Computed values

Rb2CrAgH6 [P-3m1, #164] / r2SCAN / cell volume V: 164.8 Å³ / number of formula units Z: 1
PbGeBr4 [C2/m, #12] / PET-OMat-S (machine-learned potential) / cell volume V (Z = 2): 376.7 Å³
InGaTe2 [R3m] / PBEsol+D3 / cell volume V (hexagonal axes): 371.4 Å³ / number of atoms in the cell: 12 / volume per atom: 30.95 Å³
Th3Ge2 [P4/mbm, #127] / PET-OMat-S (machine-learned potential) / cell volume V: 266.9 Å³ / number of atoms in the cell: 10
KLaCdAs2 [Cmc2_1, #36] / r2SCAN+rVV10 / cell volume V: 569.4 Å³ / number of atoms in the cell: 20
WGa3 [Pmm2, #25] / r2SCAN / cell volume V (4 atoms): 61.72 Å³
VNbN2 [P-3m1, #164] / LDA / cell volume V (Z = 1): 37.70 Å³
ZrMoN2 [P-6m2] / WC / cell volume V: 50.80 Å³ / number of atoms in the cell: 4
RbAlSe2 [I4/mcm, #140] / optB88-vdW / cell volume V: 450.8 Å³ / number of formula units Z: 4
NiPtAl2O8 [Pmmm] / PBEsol / cell volume V (12 atoms): 113.4 Å³
Cs3PS4 [I-43m, #217] / r2SCAN+rVV10 / cell volume V: 554.4 Å³ / number of formula units Z: 2
cesium tetraperoxotantalate [I-42m, #121] / r2SCAN / cell volume V: 458.4 Å³ / number of atoms in the cell: 24
MgSnO2 [P4/nmm, #129] / PBE / cell volume V (8 atoms): 125.1 Å³
Fe3Ni2 [I4/mmm] / PET-OMat-S (machine-learned potential) / cell volume V: 115.5 Å³ / number of formula units Z: 2
CuPdAg4 [Pmmm, #47] / vdW-DF3-opt1 / cell volume V: 93.87 Å³ / number of atoms in the cell: 6
AgCu2VTe4 [P-42m, #111] / r2SCAN / cell volume V: 223.0 Å³ / number of atoms in the cell: 8
Bi4STeSe4 [Cm] / GFN1-xTB (tight binding) / cell volume V: 519.1 Å³ / number of atoms in the cell: 20
thallium tungstate [C2, #5] / r2SCAN+rVV10 / cell volume V: 528.1 Å³ / number of formula units Z: 4
Cu3AlGa2S6 [C2/m, #12] / PET-OMAD-S (machine-learned potential) / cell volume V (Z = 2): 448.7 Å³ / volume per atom: 18.69 Å³
rhombohedral graphite (C) [R-3m] / SCAN+rVV10 / cell volume V (hexagonal axes): 52.22 Å³ / number of atoms in the cell: 6
Ca4CdAg3 [Im-3m, #229] / HISS / cell volume V (16 atoms): 436.9 Å³
Ba3CeU2O9 [P3m1, #156] / r2SCAN+U / cell volume V: 269.7 Å³ / number of atoms in the cell: 15
zinc-blende beryllium sulfide [F-43m, #216] / LDA / cell volume V (Z = 4): 110.9 Å³ / volume per atom: 13.86 Å³
Cs2PbSnBr6 [P4/mmm] / MACE-MPA-0 (machine-learned potential) / cell volume V: 422.5 Å³ / number of formula units Z: 1